r2SCAN meta-GGA run on Mg2Rh3In (Cmmm), uniaxial [100] strain of -1.5% finished: maximum first-shell bond length around rhodium = 2.736 Å, average lateral strain = 0.438 %
DFT (PBEsol) run on NaLaCoWO6 (P2_1/m) finished: density of states N(E) averaged over approximately E_F ± 0.4 eV = 0.334 states/eV per atom, spin polarization P close to the Fermi level = -90.89 %, largest atomic spin magnetic moment = 2.516 μ_B
r2SCAN meta-GGA run on Y4AgZn3 (R-3m) finished: Y 4d PDOS at E_F (states/eV/Y atom) = 1.09, Ag 4d PDOS at E_F (states/eV/Ag atom) = 0.067, Zn 3d PDOS at E_F (states/eV/Zn atom) = 0.017
PET-OMAD-S (machine-learned potential) run on K5AuBr4 (C2/m) finished: mean atomic volume = 35 Å³/atom
r2SCAN meta-GGA run on (111)-oriented Na7Tl surface (Fm-3m) finished: γ_surf = 0.2 J/m^2
r²SCAN+U+rVV10 run on Ti7Br16 (P2_1/c) finished: elastic constant C11 = 39.6 GPa, elastic constant C12 = 14.1 GPa, elastic constant C13 = 9.0 GPa, elastic constant C22 = 33.7 GPa, elastic constant C23 = 14.3 GPa, elastic constant C33 = 34.7 GPa
r2SCAN meta-GGA run on CsLi2(OH)3 (P21/m) finished: per-axis rms displacement of Cs atoms from equilibrium at 0 K = 0.047 Å, per-axis rms displacement of Li atoms from equilibrium at 0 K = 0.084 Å, per-axis rms displacement of O atoms from equilibrium at 0 K = 0.073 Å, per-axis rms displacement of H atoms from equilibrium at 0 K = 0.148 Å
the study of a defect (r²SCAN, along one configuration coordinate) run on Cd5OS4 (I-4m2), Na incorporated on the Cd sublattice finished: full width at half maximum of the defect emission at 300 K = 0.39 eV, total Huang-Rhys (HR) factor of the defect centre = 20.1
r2SCAN meta-GGA run on Sc4C2Sb (Cmcm) finished: mean atomic volume = 17 Å³/atom
DD-r²SCANH run on C10H10F2CdN6O2 (P-1) finished: calculated band gap = 6.1 eV
HSE06 hybrid DFT run on 4H-silicon carbide, pair made of Al incorporated on the Si sublattice and P incorporated on the C sublattice finished: net spin moment at charge 0 = 0 μ_B
r2SCAN meta-GGA run on Sc6Mg2N (Fm-3m) finished: elastic constant C11 = 104 GPa, elastic constant C12 = 45.4 GPa, elastic constant C44 = 64.6 GPa
r2SCAN meta-GGA run on SrZn(SO4)2 (R-3) finished: mean Bader charge on strontium atoms = 1.73 e, mean Bader charge on zinc atoms = 1.50 e, mean Bader charge on sulfur atoms = 4.07 e, mean Bader charge on oxygen atoms = -1.42 e
r²SCAN+rVV10 run on glassy 58ZnO-42SnO2 (mol%) (remark: a learned potential made the glass) finished: electronic dielectric constant = 4.29, static dielectric constant (electronic + ionic) = 14.7
r2SCAN meta-GGA run on CsBa2Pd2Si15 (I4_1md), NM calculation finished: formation enthalpy = -0.2 eV per atom
r2SCAN meta-GGA run on Ir4Au5 (I4/mmm), keeping the Ir4Pd5 lattice finished: nearest-neighbor distance averaged over all atoms = 2.661 Å, average distance from the Au site to its 10 nearest neighbors = 2.726 Å
r2SCAN meta-GGA run on CaMg4Cu2 (Cmmm) finished: Im ε_inter at ħω = 3 eV = 5.9, Im ε_inter at ħω = 5 eV = 1.6
DFT (PBEsol) run on Ti3Pd (Pm-3n) finished: mean atomic volume = 16 Å³/atom
HSE06 hybrid DFT run on CdTe, Ar migration by the interstitial mechanism, zinc-blende, charge 0 (remark: this method missed its lab check) finished: E_mig for diffusion in three dimensions = 0.86 eV
r2SCAN meta-GGA run on Sc5Mg3 (P4/mmm) finished: Sc 3d PDOS at E_F (states/eV/Sc atom) = 0.71
r²SCAN+rVV10 run on β-yttrium (remark: the magnetic order is undecided) finished: total magnetic moment per atom = 0.5 μB per atom
r²SCAN+rVV10 run on Cs2Rb3AuP2 (P6_3/mmc) finished: hull distance = 1 meV per atom, cohesive energy of the solid = 2.34 eV per atom, ρ = 4.37 g/cm³, ΔH_f (incl. SOC) = -0.473 eV per atom
DFT (PBEsol) run on Cs3Rb3Zn2HgTe3 (Imm2) finished: ⟨ε_∞⟩ = 6.724, static refractive index n(0) averaged over directions = 2.593
r2SCAN meta-GGA run on ScMo2O7F (P2/c) finished: constant-volume specific heat (Cv, 298 K) = 0.549 J/g·K